Formula; Symmetry; System; Theory; Result
orthorhombic CaCu3Al5; Cmcm; -; r2SCAN; "Ca-3d N(EF) per eV per Ca atom 0.35; Cu-3d N(EF) per eV per Cu atom 0.072; Al-3p N(EF) per eV per Al atom 0.30"
tetragonal Ag2MnGaSe4; I-4; -; r2SCAN+rVV10; "Mn atomic magnetic moment μ(Mn) 4.02 μB; Se atomic magnetic moment μ(Se) -0.06 μB"
triclinic ordered Sb2Se0.75S2.25; P-1; -; r2SCAN+rVV10 shifted to the HSE06 gap; "static refractive index n(0) 3.50; electronic dielectric constant 12.2; refractive index at 589 nm 4.37; Δn(λ → ∞) 0.538; 589 nm birefringence 1.162; direct absorption edge (α = 1 μm⁻¹) 1.83 eV"
tetragonal In4GaP3Sb2; I-4m2; neutral Sb on the P site (next to 4 In), 30-atom cell, from the pure elements; PET-MAD-S 1.6+D3(BJ) (machine-learned potential); formation energy 0.38 eV
C7H7ClCuN; P21/c; -; r2SCAN+rVV10; "energy of exfoliation 14.2 meV/Å²; layer exfoliation energy (ΔE_exf) 31 meV atom⁻¹; ionisation energy of the monolayer 5.08 eV; monolayer EA 2.87 eV"
Sr2ZrO4; Pbam; Sr vacancy; r2SCAN with HSE06 band edges; luminescence band width at 300 K for capture of an electron by the defect with charge -1 0.69 eV
orthorhombic V3Rh3Pd2; Pmmm; -; r2SCAN; "V-3d N(EF) per eV per V atom 1.11; Rh-4d N(EF) per eV per Rh atom 0.57; Pd-4d N(EF) per eV per Pd atom 0.27"
orthorhombic CsVO2(SO4); Pbcm; O-site N; r2SCAN, against HSE06's band edges; "donor depth below Ec 1.55 eV; depth ΔE of the deepest defect level from the closer of Ec and Ev 1.55 eV; EA − EV of the dopant 2.19 eV"